Simulation summary

formula; symmetry; theory; result
HgMgS2; Pmc2_1; DFT (r2SCAN); "shear modulus 17.3 GPa; Young's modulus 47.3 GPa; Poisson ratio 0.37; density 4.94 g/cm³; hydrostatic bulk modulus 58.5 GPa; universal anisotropy index 0.21"
Sr2Ni2As2N; C2/m; DFT (r2SCAN); "shear modulus 35.6 GPa; Young's modulus 91.4 GPa; Poisson ratio 0.28; density 5.74 g/cm³; hydrostatic bulk modulus 68.5 GPa; universal anisotropy index 0.54"
CaLaFeO4; I4mm; r²SCAN+U; "shear modulus 72.5 GPa; Young's modulus 188 GPa; Poisson ratio 0.30; density 5.43 g/cm³; hydrostatic bulk modulus 156 GPa; universal anisotropy index 0.21"
Cs2Ge3In6Te14; P-3m1; DFT (r2SCAN); "shear modulus 8 GPa; Young's modulus 21 GPa"